Compound & Space group & Method & Remark & Result \\
\hline
NaGeP & R3m & PET-OMat-S (machine-learned potential) & - & unit-cell volume (hexagonal axes, Z = 3) 200.0 Å³ \\
NaAu2Cl3 & I4/mmm & MS0 & doubtful: it relaxed to a cell whose proportions differ from the given one's by over 8% & unit-cell volume 331.3 Å³; number of atoms in the cell 12 \\
PtFe5 & Cmmm & MACE-MPA-0 (machine-learned potential) & - & unit-cell volume 152.9 Å³; number of formula units Z 2; volume per atom 12.74 Å³ \\
RbO3I & R3m & PBEsol & - & unit-cell volume (hexagonal axes, Z = 3) 268.6 Å³ \\